Calculated properties

When ordered Sn$_{0.5}$Ge$_{0.25}$Si$_{0.25}$ [I-42d, tetragonal] (at 300 K) is calculated with DFT-r2SCAN, the a-axis κ$_{ph}$ within one 100 nm crystallite is 9.1 W/(m·K), the single-grain lattice thermal conductivity κ$_l$ (b axis, 100 nm grain) is 9.1 W/(m·K) and the single-grain lattice thermal conductivity κ$_l$ (c axis, 100 nm grain) is 8.2 W/(m·K).
We ran DFT-r2SCAN on VMn$_2$CoIr$_2$Ga$_2$ [P-4m2, tetragonal] and found that its magnetization M is 0.62 μ_B/atom.
We ran DFT-r2SCAN on RhPtZn$_4$Si$_2$ [P-6m2, hexagonal] and found that its number of electrons in occupied 4d states per Rh atom is 8.6, its occupied Rh 4d band centre relative to E$_F$ is -3.73 eV, its number of electrons in occupied 5d states per Pt atom is 9.1, its occupied Pt 5d band centre relative to E$_F$ is -5.22 eV, its number of electrons in occupied 3d states per Zn atom is 10 and its occupied Zn 3d band centre relative to E$_F$ is -8.06 eV.
When CrPS [P2$_1$3, cubic] is calculated with DFT-r2SCAN, the m$_e$* is 2.70 m_e.
When FrFeTe$_2$ [Immm, orthorhombic] is calculated with r2SCAN+rVV10, the electron effective mass along the a axis is 1.7 m_e, the c-axis electron effective mass is 1.9 m_e and the electron effective mass along b is 3.3 m_e.
When Sr2ScUO6 [P21/c] is calculated with r2SCAN+U, the Bader partial charge averaged over Sr sites is 1.61 e, the Bader partial charge averaged over Sc sites is 2.11 e, the Bader partial charge averaged over U sites is 2.75 e and the Bader partial charge averaged over O sites is -1.35 e.
When Zr$_3$HfCN$_3$ [I4mm, tetragonal] is calculated with DFT-r2SCAN, the atomic volume is 12.2 Å3/atom.
We ran DFT-r2SCAN on Ti$_{10}$PtSb$_5$ [I422, tetragonal] and found that its R at λ = 450 nm is 42 %, its R at λ = 550 nm is 40 %, its R at λ = 633 nm is 49 % and its R at λ = 650 nm is 51 %.